Within MACE-MPA-0 (machine-learned potential), Bi₂O₆PbSn in R3, rhombohedral is found to have a softest optical mode frequency at q = 0 (negative if unstable) of 35.75 1/cm.
Co₇Fe in P4/mmm, tetragonal was studied in r²SCAN, where its PDOS(EF) of iron 3d orbitals per eV per atom of Fe equals 0.41 and its PDOS(EF) of cobalt 3d orbitals per eV per atom of Co equals 0.45.
The (0001) surface plane of N₄Si₂W in P6₃/mmc, hexagonal was studied in r²SCAN+rVV10, where its surface energy equals 0.2 J/m².
NbSe₆Te₂Zr₃ in P3m1, trigonal was studied in rev-vdW-DF2, where its theoretical electronic band gap equals 0.0 eV.
Al₂Ga₂N₅Y in R3m, rhombohedral was studied in DD-r²SCANH, where its theoretical electronic band gap equals 3.6 eV.
Within r²SCAN, AgMg₂Pd in P4/mmm, tetragonal is found to have an imaginary part of the interband dielectric function at 3 eV of 5.8 and an imaginary part of the interband dielectric function at 5 eV of 3.6.
S₆SnSr₅ in C2/m, monoclinic was studied in r²SCAN+rVV10, where its mean atoms-in-molecules (AIM) basin volume for Sr equals 18.8 Å3, its mean atoms-in-molecules (AIM) basin volume for Sn equals 23.8 Å3 and its mean atoms-in-molecules (AIM) basin volume for S equals 34.1 Å3.
Within PBEsol, Rh₁₀ScZr in C2/m, monoclinic is found to have a theoretical electronic band gap of 0.0 eV.